[r2SCAN+rVV10] SiO2(110) [I-42d]/tetragonal Sr2ZnN2(110) interface: shortest distance across = 1.74 Å
[r²SCAN] Mg2TeO5 (C2/c), at 600 K: lattice thermal conductivity (a) = 4.6 W/(m K), lattice thermal conductivity (b) = 4.3 W/(m K), lattice thermal conductivity (c) = 6.5 W/(m K)